DFT results

Within r²SCAN+rVV10, Na4MnPu3Se8 in R-3m is found to have an enthalpy of formation of -1.57 eV/atom.

monoclinic HfGe2O6 in C2/c was studied in DFT (r2SCAN), where its atomic volume equals 14.0 A^3/atom.

orthorhombic Ba3GeS5 in Pnma was studied in r²SCAN+rVV10, where its m*_DOS (electrons) equals 1.6 m0, its conduction band effective density of states N_c at 300 K equals 4.9e+19 cm^-3, its energy of the next conduction band above the lowest one equals 0.00 eV, its hole effective mass m_p* equals 2.4 m0, its m*_DOS,h equals 3.2 m0 and its effective density of states in the valence band at 300 K equals 1.4e+20 cm^-3.

Within r²SCAN+SOC, hexagonal Al3FeLa3Ge2 in P-62m is found to have a m_L(La) with spins along the a direction of -0.001 μB.

Within DFT (r2SCAN), monoclinic Rh4Ge3Si in Pm is found to have a rhodium 4d density of states at the Fermi energy per eV per rhodium atom of 0.56, a germanium 4s density of states at the Fermi energy per eV per germanium atom of 0.046, a germanium 4p density of states at the Fermi energy per eV per germanium atom of 0.28 and a silicon 3p density of states at the Fermi energy per eV per silicon atom of 0.24.

Within r²SCANh, orthorhombic TaLaON2 in Pna2_1 is found to have an atomic volume of 13.2 A^3/atom.

monoclinic SiHBr in P2_1/m was studied in rev-vdW-DF2, where its magnetization M equals 0.00 Bohr magnetons per atom.

Within DFT (r2SCAN), cubic RuTeSe in P2_13 (T/K = 600) is found to have a 50% thermal conductivity accumulation frequency at 100 nm grain size of 87 cm⁻¹ and a 90% thermal conductivity accumulation frequency at 100 nm grain size of 176 cm⁻¹.